DFT results

tetragonal Sn(100) grown on orthorhombic BiCuS2(001) by r²SCAN+rVV10 => minimum distance across the interface d_min 2.75 Å, interfacial dipole -0.697 eV